Calculated properties

formula  symmetry  case  method  result
SnTe  #194  cell parameters taken from PbTe  r²SCAN+rVV10  density of states within about 0.2 eV of the Fermi level 0.127 states/eV per atom
CoCuSn₄Sr₂  #38  -  r²SCAN  nearest neighbours (Co–Sn) 2.57 Å; nearest neighbours (Cu–Sn) 2.57 Å; nearest neighbours (Sr–Sn) 3.46 Å